Computed values

We ran r²SCAN+U on monoclinic NiO8S2Sn (No. 12) and found that its energy above hull is 47 meV/atom, its density is 4.00 g/cm³ and its formation energy with spin-orbit coupling is -1.514 eV/atom.
We ran r2SCAN on rhombohedral F12LiRb2Rh3 (No. 166) and found that its energy above hull is 17 meV/atom, its cohesive energy is 3.93 eV/atom and its density is 4.40 g/cm³.